Computed values

Compound, Symmetry, Functional, Remark, Result
Mn3Li2O6, "P-1, #2", DFT-r2SCAN, -, magnetic moment 0.00 μB per formula unit
Cr5LiS8, "Cm, #8", DFT-r2SCAN, -, total magnetization 0.00 μB per formula unit
Fe4Co5Al3, Imm2, DFT-r2SCAN, another spin order may be lower, magnetic moment 16.52 μB/formula unit
HfMgN2, "R-3m, #166", DFT-HSE06, -, magnetic moment 0.00 μB per formula unit
NiZnGeO4, "Cmcm, #63", r²SCAN+U, -, total spin moment 0.00 μB per formula unit
Fe6PtPdNi2, P4mm, DFT-r2SCAN, another spin order may be lower, net magnetic moment 20.12 μB per formula unit
VMnTl2Br6, "P21/c, #14", r²SCAN+U+rVV10, -, magnetic moment 8.0 μB per formula unit
CdLi4P2, "R3m, #160", r²SCAN+rVV10, -, total magnetic moment 0.00 μB per formula unit
ZrPbCsF7, "Cmcm, #63", DFT-r2SCAN, -, magnetic moment per formula unit 0.00 μB
CoO, "C2/m, #12", r²SCAN+U, -, magnetic moment per formula unit 0.00 μB
ZnNiCoV, "P4mm, #99", DFT-r2SCAN, -, magnetic moment 2.10 μB per formula unit
Ir6Mg2B, "Fm-3m, #225", DFT-PBEsol, -, total spin moment per formula unit 0.00 μB
Pt2Mn, "Immm, #71", DFT (LDA), not the ground state, magnetic moment 3.42 μB/formula unit
RhPtAlSi, P21, DFT-r2SCAN, -, magnetic moment 0.00 μB/formula unit
Y4GeS4, C2/m, DFT-r2SCAN, -, net magnetic moment 0.00 μB per formula unit
TaYN2, "P63/mmc, #194", DFT-r2SCAN, -, total spin moment per formula unit 0.00 μB
Tm2CeO4, "R-3m, #166", r²SCAN+U, 4f moments left out, magnetic moment 0.00 μB per formula unit
La3O4, "P-3m1, #164", DFT-r2SCAN, -, net moment m per formula unit 0.00 Bohr magnetons
ZnCoPtZr, "I-4m2, #119", MS-B86bl, another spin order may be lower, magnetic moment 1.03 μB per formula unit
Mn6BGe2, "P-62m, #189", DFT-r2SCAN, -, magnetic moment per formula unit 18.77 μB
MgCu3S8, "P2/m, #10", DFT-r2SCAN, -, total spin moment 0.00 μB/formula unit
NaCSO3F3, "R-3, #148", r²SCAN+rVV10, -, net moment m per formula unit 0.00 Bohr magnetons
In2Nb3ZrC2, "P3m1, #156", DFT-r2SCAN, -, net moment m per formula unit 0.00 Bohr magnetons
TlSr2NbO6, P21/c, DFT-PBEsol, -, magnetic moment per formula unit 0.00 μB